- Ag1 Ba2 Li3 Te4 [Pmc2_1]: an optimally tuned hybrid (PBE-based, with a spin-orbit correction) calculated excess of the least direct gap over the band gap, by the optimally tuned hybrid 0.00 eV
- CePaO4 [I41/amd]: r²SCAN volume 13.7 Å³ per atom
- LaCo2PaO6 [R-3]: HSE06 calculated band gap 4.04 eV
- Ge1 P1 Ru2 Sr1 [I4mm]: GAM density of states within about 0.4 eV of the Fermi level 0.472 states/eV per atom
- Re3Si [Fm-3m], on the lattice of Ti3Si: HSEsol density of states within about 0.2 eV of the Fermi level 0.609 states/eV per atom
- Cl1 H1 O1 Sr1 [P6_3mc]: r2SCAN+D3(BJ) (remark: doubtful) hole mass (harmonic mean over directions) 4.614 m_e
- TeSe2 [R-3m], Te vacancy: r2SCAN+rVV10 with HSE06 band edges (remark: further charges may be stable) transition level above valence band (0/-4) 0.37 eV, transition level below conduction band (0/-4) 0.04 eV
- Cl1 O4 Rb2 [P4_2/mnm]: r2SCAN+rVV10 magnetisation 0.22 T, spin polarisation at Fermi level -100 %
- Ru1 Sr1 Zn1 [P-6m2]: PET-OMat-S (machine-learned potential) lowest optical phonon at the zone centre (negative if imaginary) 103.9 cm⁻¹
- MgS [F-43m]: r²SCAN static dielectric constant 6.2 [measured: MgS (rock salt, Fm-3m): static permittivity 11]
- Na4HgP2 [R-3m], Na vacancy, site 6c at 0 0 0.4: r2SCAN+rVV10 with HSE06 band edges (remark: further charges may be stable) unpaired electrons (charge 0) 1, unpaired electrons (charge -1) 0.00
- Na4Li(CN2)2(N3) [I4/mmm]: r²SCAN formation energy -0.48 eV per atom
- Al1 Li3 N2 [Ia-3], N interstitial (N_i), in the growth that favours it most: r2SCAN with HSE06 band edges formation energy with Fermi level in mid gap 4.28 eV
- Al2 Cu5 Fe1 [P4/mmm]: r²SCAN absorption of a small sphere in water (400 to 700 nm) 22 μm²/μm³, absorption of a small sphere in water (700 to 1350 nm) 3.6 μm²/μm³
- (101)-oriented B2 S3 surface [P2_1/c], terminated by S (out of BS), with B (out of BS), S, BS, B4S6, BS, S, BS, BS and S beneath, from the bulk band edges: HSE06 surface ionization energy 6.88 eV
- B4 W3 Zr1 [Pmm2]: HSE06 density of states within about 0.2 eV of the Fermi level 0.269 states/eV per atom
- (101)-oriented zircon-type HoPO4 surface, Ho-terminated, with 2 O beneath: r²SCAN outer atoms move out from slab middle (Ho) -0.28 Å
- 4H-SiC, As–F defect pair (As_Si–F_C): HSE06 net spin moment (charge +2) 0 μB, net spin moment (charge +1) 1 μB, net spin moment (charge 0) 0 μB
- MgIn2SiN4 [P21]: r²SCAN density 5.41 g/cm³, energy above competing phases 74 meV/atom, cohesive energy 4.45 eV/atom
- Ca1 Fe1 Nb1 O7 Zr1 [C2/c]: r2SCAN+U shifted to the HSE06 gap refractive index at long wavelengths 2.14, electronic permittivity 4.58, refractive index at 589 nm 2.21, birefringence at long wavelengths 0.070, birefringence at 589 nm 0.075, Abbe number 23
- Pd2 S4 Sr1 [P2_1/m]: r2SCAN shifted to the HSE06 gap refractive index at 589 nm (at 10° from c) 3.62, refractive index at 589 nm (along b) 3.69, refractive index at 589 nm (at 28° from a) 3.89
- CeAu2Al2 [P4/nmm]: r²SCAN mean on site force constant (Ce) 80 N/m, mean on site force constant (Au) 104 N/m, mean on site force constant (Al) 110 N/m
- Pt2 S8 Se2 Sn3 [P3m1], -1.5% uniaxial strain along [11-20]: rVV10 energy relative to the unstrained cell 1.832 meV/atom, uniaxial stress, positive in tension -1.760 GPa
- amorphous Ge36P11Se53: r2SCAN with HSE06's shift (remark: a learned potential made the glass) refractive index at 1550 nm 2.925
- O4 Sn3 [P2_1/c], sheet, 1 layer: rev-vdW-DF2 surface electron affinity 2.75 eV
- (101)-oriented As3 Mg2 P1 Si2 surface [C2]: r²SCAN surface energy 0.79 J/m²
- Cl1 I2 Tl3 [C2/c]: r2SCAN+rVV10 hole mass (along b) 0.47 m_e, hole mass (at 8° from the normal to the ab plane) 0.50 m_e, hole mass (at 8° from a) 0.65 m_e
- zinc-blende SiGe [F-43m], P–F defect pair (P_Si–F_i), an ordered alloy: HSE06 (remark: P_Si–F_i(+2) can rearrange into a lower defect) transition level above valence band (+2/0) 0.07 eV, transition level below conduction band (+2/0) 1.03 eV
- In5 Sr6 Zn1 [Cmmm]: r²SCAN states at the Fermi level 0.52 per eV per atom
- Ag1 Cu4 Ho1 [F-43m]: r²SCAN unscreened plasma energy of free electrons 3.72 eV, lowest plasmon 10.24 eV, plasmonic quality −ε1/ε2 at 633 nm 0.08, sunlight absorbed by an opaque piece 36 %, daylight through a 10 nm film 24 %, mean interband ε2 from 800 to 2500 nm 37
- Cl1 La1 Te1 [Pnma]: r²SCAN lowest optical phonon at the zone centre (negative if imaginary) 60.81 cm⁻¹, mean lattice thermal conductivity at 300 K 2.243 W/(m K), mean lattice thermal conductivity at 300 K with a single isotope of each element 2.260 W/(m K)
- C3 S3 Ti2 Zr4 [C2/c]: r²SCAN states at the Fermi level 0.20 per eV per atom